Computed values

With r2SCAN, we obtain for BCPSi [#156] a total magnetic moment of 0.00 μB per formula unit.

Calculations on LaO6RuSb [#149] with N12 (remark: another spin order may be lower) yield a total magnetic moment of 2.00 μB per formula unit.

Calculations on Ce3Al [P63/mmc] with PBEsol yield a total magnetic moment of 1.26 μB per formula unit.

Calculations on thallium gallium ditelluride [#140] with HSEsol yield a total magnetic moment of 0.00 μB per formula unit.

With r2SCAN+U, we obtain for CoAlBO4 [I-4] a total magnetic moment of 0.00 μB per formula unit.

Calculations on TiSn7O16 [Immm] with r2SCANh yield a total magnetic moment of 0.00 μB per formula unit.

Calculations on Co5Y [#191] with r2SCAN yield a total magnetic moment of 7.95 μB per formula unit.

With r2SCAN, we obtain for O4Sr3Zn [#167] a total magnetic moment of 0.00 μB per formula unit.